Calculated properties

Compound; Symmetry; Method; Result; experiment
monoclinic Li3NiMnO5; C2; r2SCAN+U; "density 4.29 g/cm³; energy above competing phases 29 meV/atom"; -
cubic TlPd3O4; Fm-3m; r²SCAN; "density 8.77 g/cm³; energy above competing phases -94 meV/atom; cohesive energy 3.95 eV/atom"; density 8.83 g/cm³ (cubic, calculated from lattice constant, X-ray density)
orthorhombic Li6TiSi2O9; Cmc2_1; r²SCAN; "density 2.62 g/cm³; energy above competing phases 37 meV/atom; cohesive energy 5.47 eV/atom"; -
orthorhombic LaCo2GeC; Cmcm; r²SCAN; "density 7.68 g/cm³; cohesive energy 5.29 eV/atom"; -
LaPt2Si2; P4/nmm; r²SCAN; "density 10.62 g/cm³; energy above competing phases -88 meV/atom; cohesive energy 6.11 eV/atom; states at Fermi level 0.49 per eV per atom"; -
trigonal Cu2Al3; P-3m1; r²SCAN; "density 4.75 g/cm³; energy above competing phases 30 meV/atom; cohesive energy 3.90 eV/atom; states at Fermi level 0.19 per eV per atom"; -
tetragonal BaPdH3; I4/mcm; r²SCAN; "density 6.22 g/cm³; energy above competing phases -30 meV/atom; cohesive energy 3.19 eV/atom; states at Fermi level 0.16 per eV per atom"; -
trigonal ScMgB; P-3m1; r²SCAN; "density 2.67 g/cm³; energy above competing phases 26 meV/atom; cohesive energy 4.42 eV/atom; states at Fermi level 0.52 per eV per atom"; -